First-principles data

formula & theory & energy from the start [eV] \\
\hline
Si: silicon with 2 Pd and 1 H added, in charge state −1, structure 4a9ee9 & PBEsol & 0.09 \\